Calculated properties

## CrTaN2 [R-3m]
r²SCAN results
formation energy: -0.87 eV/atom

## Cu3SiS4 [No. 31]
r²SCAN results
formation energy: -0.53 eV/atom

## BaSrScSbO6 [No. 8]
LDA results
remark: doubtful: it includes the strain energy of another functional's geometry
formation energy: -3.04 eV/atom

## CsK(ClO4)2 [No. 166]
r²SCAN results
formation energy: -0.74 eV/atom